DFT results

formula & space group & method & cell volume (Z = 2) [Å³] \\
\hline
FeMn$_{2}$Sn$_{3}$ & Cmmm & DFT-LDA & 203.9 \\